Calculated properties

BaSiN₂ in Cmce, substitutional carbon impurity at the nitrogen site (C(N)), site 8e at 0.25 0.4 0.25
functional: r²SCAN with HSE06 band edges
ZPL (e⁻ capture at q = 0): 2.57 eV
reorganisation energy λ for electron capture by a centre of charge 0: 0.65 eV
mean energy of the phonons coupled to electron capture by a center of charge 0: 71 meV
Huang–Rhys factor S (lower bound, electron capture, q = 0): 9.1
E_em (radiative e⁻ capture, initial charge 0): 1.92 eV

tetragonal CsSrCl₃, holes
functional: r²SCAN + SOC
thermopower at room temperature for a doping level of 1e+18 cm⁻³: 715 μV K⁻¹
thermopower at room temperature for a doping level of 1e+19 cm⁻³: 517 μV K⁻¹
thermopower at room temperature for a doping level of 1e+20 cm⁻³: 324 μV K⁻¹
thermopower at room temperature for a doping level of 1e+21 cm⁻³: 157 μV K⁻¹

Fe₆CoGe (011̄5) surface in R3̄m
functional: r²SCAN
specific surface energy: 2.3 J/m²

AlB₂ in P6/mmm, -2% uniaxial strain along [1-100]
functional: MS1
DOS within ~0.2 eV of E_F: 0.126 states/eV per atom
strain energy: 6.841 meV/atom
tension-positive uniaxial stress: -12.35 GPa